{"formula": "BiCoSeO6", "sg": "P-31c, No. 163", "xc": "r2SCAN+U", "4p orbital population per Se atom (occupied states)": 1.4, "occupied Se 4p band centre relative to the VBM [eV]": -6.90, "2p orbital population per O atom (occupied states)": 4.9, "occupied O 2p band centre relative to the VBM [eV]": -3.36}
{"formula": "C7H9FO3", "sg": "P212121, No. 19", "xc": "r2SCAN+rVV10", "2p orbital population per C atom (occupied states)": 2.6, "occupied C 2p band centre relative to the VBM [eV]": -4.79, "1s orbital population per H atom (occupied states)": 0.6, "occupied H 1s band centre relative to the VBM [eV]": -5.14, "2p orbital population per O atom (occupied states)": 4.7, "occupied O 2p band centre relative to the VBM [eV]": -3.21}
{"formula": "Ca2Sc3Pt4", "sg": "P21/c, No. 14", "xc": "r2SCAN", "3d orbital population per Sc atom (occupied states)": 1.8, "barycentre of the filled part of the Sc 3d band referenced to the Fermi energy [eV]": -2.65, "5d orbital population per Pt atom (occupied states)": 9.2, "barycentre of the filled part of the Pt 5d band referenced to the Fermi energy [eV]": -3.52}
{"formula": "Cs2AmO2F4", "sg": "C2/m, No. 12", "xc": "r2SCAN", "2p orbital population per O atom (occupied states)": 4.2, "occupied O 2p band centre relative to the VBM [eV]": -2.85, "2p orbital population per F atom (occupied states)": 5.6, "occupied F 2p band centre relative to the VBM [eV]": -2.07}
{"formula": "Rb4K3O2I3", "sg": "Immm, No. 71", "xc": "r2SCAN+rVV10", "5p orbital population per I atom (occupied states)": 5.7, "occupied I 5p band centre relative to the VBM [eV]": -3.82}
{"formula": "YZrAl4", "sg": "F-43m, No. 216", "xc": "r2SCAN", "4d orbital population per Y atom (occupied states)": 2.3, "barycentre of the filled part of the Y 4d band referenced to the Fermi energy [eV]": -2.04, "4d orbital population per Zr atom (occupied states)": 3.1, "barycentre of the filled part of the Zr 4d band referenced to the Fermi energy [eV]": -1.57, "3p orbital population per Al atom (occupied states)": 2.3, "barycentre of the filled part of the Al 3p band referenced to the Fermi energy [eV]": -3.40}
{"formula": "Sc2Pd2Ga", "sg": "C2/c, No. 15", "xc": "r2SCAN", "4p orbital population per Ga atom (occupied states)": 2.7, "barycentre of the filled part of the Ga 4p band referenced to the Fermi energy [eV]": -2.57}
{"formula": "Li2Ti2NiPdGa2", "sg": "P-4m2, No. 115", "xc": "r2SCAN", "4s orbital population per Ga atom (occupied states)": 1.2, "occupied Ga 4s band centre relative to the VBM [eV]": -6.75, "4p orbital population per Ga atom (occupied states)": 2.9, "occupied Ga 4p band centre relative to the VBM [eV]": -2.35}
{"formula": "CsHSeO4", "sg": "P21/c, No. 14", "xc": "r2SCAN", "2p orbital population per O atom (occupied states)": 4.9, "occupied O 2p band centre relative to the VBM [eV]": -1.96}
{"formula": "Li6AuSn", "sg": "R-3m, No. 166", "xc": "r2SCAN", "5d orbital population per Au atom (occupied states)": 9.9, "barycentre of the filled part of the Au 5d band referenced to the Fermi energy [eV]": -4.47, "5s orbital population per Sn atom (occupied states)": 1.6, "barycentre of the filled part of the Sn 5s band referenced to the Fermi energy [eV]": -7.11, "5p orbital population per Sn atom (occupied states)": 4.1, "barycentre of the filled part of the Sn 5p band referenced to the Fermi energy [eV]": -1.62}
{"formula": "ScZrCr4", "sg": "I-4m2, No. 119", "xc": "r2SCAN", "3d orbital population per Sc atom (occupied states)": 1.8, "barycentre of the filled part of the Sc 3d band referenced to the Fermi energy [eV]": -1.40, "4d orbital population per Zr atom (occupied states)": 3.1, "barycentre of the filled part of the Zr 4d band referenced to the Fermi energy [eV]": -1.58, "3d orbital population per Cr atom (occupied states)": 5.0, "barycentre of the filled part of the Cr 3d band referenced to the Fermi energy [eV]": -1.91}
{"formula": "CaTiF5", "sg": "P21/c, No. 14", "xc": "r2SCAN+U", "3d orbital population per Ti atom (occupied states)": 1.9, "occupied Ti 3d band centre relative to the VBM [eV]": -3.67, "2p orbital population per F atom (occupied states)": 5.7, "occupied F 2p band centre relative to the VBM [eV]": -5.71}
{"formula": "Ni(O2)2F2", "sg": "Pca21", "xc": "r2SCAN+rVV10", "3d orbital population per Ni atom (occupied states)": 8.1, "occupied Ni 3d band centre relative to the VBM [eV]": -1.35, "2p orbital population per O atom (occupied states)": 3.8, "occupied O 2p band centre relative to the VBM [eV]": -5.57, "2p orbital population per F atom (occupied states)": 5.7, "occupied F 2p band centre relative to the VBM [eV]": -3.19}
{"formula": "Mn2PuO6", "sg": "Pnnm, No. 58", "xc": "r2SCAN+U", "2p orbital population per O atom (occupied states)": 4.7, "occupied O 2p band centre relative to the VBM [eV]": -3.74}
{"formula": "CuPt2Se4", "sg": "P2/m, No. 10", "xc": "r2SCAN", "3d orbital population per Cu atom (occupied states)": 9.7, "barycentre of the filled part of the Cu 3d band referenced to the Fermi energy [eV]": -2.31, "5d orbital population per Pt atom (occupied states)": 8.5, "barycentre of the filled part of the Pt 5d band referenced to the Fermi energy [eV]": -4.02, "4p orbital population per Se atom (occupied states)": 4.4, "barycentre of the filled part of the Se 4p band referenced to the Fermi energy [eV]": -4.00}
{"formula": "NbTe3O9", "sg": "Cc, No. 9", "xc": "r2SCAN", "2p orbital population per O atom (occupied states)": 4.9, "occupied O 2p band centre relative to the VBM [eV]": -3.39}
{"formula": "Mg7InSn2", "sg": "I4/mmm, No. 139", "xc": "r2SCAN", "5p orbital population per Sn atom (occupied states)": 4.5, "barycentre of the filled part of the Sn 5p band referenced to the Fermi energy [eV]": -2.86}
{"formula": "RuRhSi2", "sg": "Cm, No. 8", "xc": "r2SCAN", "4d orbital population per Ru atom (occupied states)": 7.5, "barycentre of the filled part of the Ru 4d band referenced to the Fermi energy [eV]": -2.95, "4d orbital population per Rh atom (occupied states)": 8.4, "barycentre of the filled part of the Rh 4d band referenced to the Fermi energy [eV]": -3.52, "3p orbital population per Si atom (occupied states)": 2.6, "barycentre of the filled part of the Si 3p band referenced to the Fermi energy [eV]": -4.93}
{"formula": "CaZn4Ge3", "sg": "P4/mmm, No. 123", "xc": "r2SCAN", "3d orbital population per Zn atom (occupied states)": 10, "barycentre of the filled part of the Zn 3d band referenced to the Fermi energy [eV]": -8.03, "4s orbital population per Ge atom (occupied states)": 1.6, "barycentre of the filled part of the Ge 4s band referenced to the Fermi energy [eV]": -9.36, "4p orbital population per Ge atom (occupied states)": 4.0, "barycentre of the filled part of the Ge 4p band referenced to the Fermi energy [eV]": -3.56}
{"formula": "Sc6Pt5Sn", "sg": "P2/m, No. 10", "xc": "r2SCAN", "3d orbital population per Sc atom (occupied states)": 1.8, "barycentre of the filled part of the Sc 3d band referenced to the Fermi energy [eV]": -2.79, "5d orbital population per Pt atom (occupied states)": 9.0, "barycentre of the filled part of the Pt 5d band referenced to the Fermi energy [eV]": -3.70, "5s orbital population per Sn atom (occupied states)": 1.4, "barycentre of the filled part of the Sn 5s band referenced to the Fermi energy [eV]": -8.24}
{"formula": "Hf2MoZn", "sg": "P4/mmm", "xc": "r2SCAN", "5d orbital population per Hf atom (occupied states)": 3.2, "barycentre of the filled part of the Hf 5d band referenced to the Fermi energy [eV]": -1.77, "4d orbital population per Mo atom (occupied states)": 5.6, "barycentre of the filled part of the Mo 4d band referenced to the Fermi energy [eV]": -1.44, "3d orbital population per Zn atom (occupied states)": 9.9, "barycentre of the filled part of the Zn 3d band referenced to the Fermi energy [eV]": -7.22}
{"formula": "Mn3Ni12Si", "sg": "P4/mmm", "xc": "r2SCAN", "3d orbital population per Mn atom (occupied states)": 5.7, "barycentre of the filled part of the Mn 3d band referenced to the Fermi energy [eV]": -2.60, "3d orbital population per Ni atom (occupied states)": 8.8, "barycentre of the filled part of the Ni 3d band referenced to the Fermi energy [eV]": -2.20, "3p orbital population per Si atom (occupied states)": 3.1, "barycentre of the filled part of the Si 3p band referenced to the Fermi energy [eV]": -5.11}
{"formula": "TlBi2Cl7", "sg": "P-1, No. 2", "xc": "r2SCAN+rVV10", "3p orbital population per Cl atom (occupied states)": 5.4, "occupied Cl 3p band centre relative to the VBM [eV]": -1.65}
{"formula": "kesterite Ag2ZnSnTe4", "xc": "r2SCAN+rVV10", "5p orbital population per Sn atom (occupied states)": 2.2, "5s orbital population per Te atom (occupied states)": 1.8, "occupied Te 5s band centre relative to the VBM [eV]": -11.44, "5p orbital population per Te atom (occupied states)": 4.6, "occupied Te 5p band centre relative to the VBM [eV]": -2.77}